Computed values

At the PBEsol level, YNiIn (space group P-62m, hexagonal) shows a volume of the unit cell (9 atoms) of 174.9 Å³.
At the PBEsol level, K2SeI4 (space group I4/mmm) shows a volume of the unit cell (14 atoms) of 582.7 Å³ and a volume per atom of 41.62 Å³.
At the MACE-MPA-0+D3(BJ) (machine-learned potential) level, Pb2HfTiO6 (space group P4mm, tetragonal) shows a volume of the unit cell of 136.1 Å³ and a number of atoms in the cell of 10.
At the r2SCAN level, Ca13Al14 (space group C2/m) shows a volume of the unit cell of 1394 Å³ and a number of formula units Z of 2.
According to PET-OMAD-S (machine-learned potential), MgBe2P2 (space group P-3m1, trigonal) has a volume of the unit cell (Z = 1) of 70.47 Å³ and a volume per atom of 14.09 Å³.
According to PBEsol, Ni3AuSn2 (space group P63/mmc) has a volume of the unit cell (12 atoms) of 194.8 Å³.
At the LDA level, MgSn2CdO4 (space group Pm, monoclinic) shows a volume of the unit cell of 126.7 Å³ and a number of atoms in the cell of 8.
At the r2SCAN+D3(BJ)-ATM level, Rh2PdZn3 (space group P4/mmm, tetragonal) shows a volume of the unit cell (Z = 1) of 80.28 Å³ and a volume per atom of 13.38 Å³.